When CuHgPo2 (#166) is calculated with r²SCAN+rVV10, the magnetic moment is 0.00 μB per formula unit.
We ran DFT-r2SCAN on H3NiRb (#194) and found that its magnetic moment is 0.00 μB per formula unit.
When K12Rb2Se7 (#174) is calculated with DFT-r2SCAN, the magnetic moment is 0.00 μB per formula unit.
When Ge2Ni2Sr (#139) is calculated with DFT-PBE, the magnetic moment is 0.00 μB per formula unit.
When HV (#66) is calculated with DFT-r2SCAN, the magnetic moment is 0.00 μB per formula unit.
We ran r²SCAN+U+rVV10 on Br6CsScV (#149) and found that its magnetic moment is 3.00 μB per formula unit.
When BaO6RhTe (#149) is calculated with DFT-PBEsol (remark: other calculations of this phase find no net moment), the magnetic moment is 1.00 μB per formula unit.
We ran DFT-r2SCAN on BeGaN5Sc2Zr (#156) and found that its magnetic moment is 0.00 μB per formula unit.